Simulation summary

La4ScAg5 (P4/mmm) was studied in r2SCAN (remark: metallic, and in good metals electrons carry most of the heat), where its Debye temperature θD equals 172 K and its κph,min equals 0.40 W/m·K. chalcopyrite CdSiP₂ was studied in HSE06+D3, where its Debye temperature θD equals 396 K. As measured, it has a Debye temperature of 282 K (chalcopyrite). Within r2SCAN0, rock-salt EuTe is found to have a Debye temperature θD of 194 K. Experiment gives it a Debye temperature of 134 K (NaCl type, diffraction, from X-ray Debye-Waller factors). Within r2SCAN, CaY3Mg2 (P4/mmm) (remark: metallic, and in good metals electrons carry most of the heat) is found to have a Debye temperature θD of 267 K and a κph,min of 0.54 W/m·K.